r²SCAN+rVV10 run on amorphous Ge₀.₂₂Te₀.₇₈O₂ (remark: a learned potential made the glass) finished: average Z*(Ge) = 3.85 e, average Z*(O) = -2.08 e, average Z*(Te) = 4.25 e
r²SCAN+rVV10 run on amorphous PbO-TeO₂ (50 mol% TeO₂, balance PbO) (remark: a learned potential made the glass) finished: average Z*(O) = -2.26 e, average Z*(Pb) = 3.14 e, average Z*(Te) = 3.61 e
r²SCAN+rVV10 run on amorphous Al61Zr31Hf8 oxide (remark: a learned potential made the glass) finished: average Z*(Al) = 2.93 e, average Z*(Hf) = 4.70 e, average Z*(O) = -2.15 e, average Z*(Zr) = 4.76 e
r²SCAN+rVV10 run on amorphous Ge₂₀S₅₀Sb₇Te₂₃ (remark: a learned potential made the glass) finished: average Z*(Ge) = 2.73 e, average Z*(S) = -1.52 e, average Z*(Sb) = 2.64 e, average Z*(Te) = 0.13 e
r²SCAN+rVV10 run on amorphous Ge11Se81Te8 (remark: a learned potential made the glass) finished: average Z*(Ge) = 2.39 e, average Z*(Se) = -0.39 e, average Z*(Te) = 0.70 e
r²SCAN+rVV10 run on amorphous Al₂O₃-ZrO₂-SiO₂ (33.3 mol% SiO₂ and 23.5 mol% Al₂O₃, balance ZrO₂) (remark: a learned potential made the glass) finished: average Z*(Al) = 2.89 e, average Z*(O) = -2.02 e, average Z*(Si) = 3.38 e, average Z*(Zr) = 4.69 e
r²SCAN+rVV10 run on amorphous SiO₂-SrO-Al₂O₃ (26.5 mol% SrO and 10.5 mol% Al₂O₃, balance SiO₂) (remark: a learned potential made the glass) finished: average Z*(Al) = 2.64 e, average Z*(O) = -1.71 e, average Z*(Si) = 3.09 e, average Z*(Sr) = 2.42 e
r²SCAN+rVV10 run on amorphous Sn₀.₅Si₀.₃Ge₀.₂O₂ (remark: a learned potential made the glass) finished: average Z*(Ge) = 3.51 e, average Z*(O) = -1.84 e, average Z*(Si) = 3.41 e, average Z*(Sn) = 3.89 e
r²SCAN+rVV10 run on amorphous Nb₂O₅-TiO₂-ZrO₂ (33.3 mol% TiO₂ and 21.7 mol% ZrO₂, balance Nb₂O₅) (remark: a learned potential made the glass) finished: average Z*(Nb) = 6.27 e, average Z*(O) = -2.56 e, average Z*(Ti) = 5.16 e, average Z*(Zr) = 5.69 e